Computed values

With DFT (LDA), we obtain for orthorhombic rubidium graphite (RbC8) [Fddd, no. 70] a longitudinal sound speed of 9.01 km/s, a transverse sound speed c_T of 5.35 km/s and a Debye temperature θ_D of 384 K. In experiments on it, the Debye temperature is 361.9 K (calorimetric, low-temperature calorimetry). With rev-vdW-DF2, we obtain for MgCu2-type ZrV2 a longitudinal sound speed of 4.96 km/s, a transverse sound speed c_T of 1.35 km/s and a Debye temperature θ_D of 180 K. Measurements on it find a Debye temperature of 219 K (Laves phase, calorimetric). Calculations on amorphous Si56B32Mg12 oxide with r2SCAN+rVV10 (remark: a learned potential made the glass) yield a longitudinal speed of sound of 5.18 km/s and a shear sound velocity of 3.06 km/s.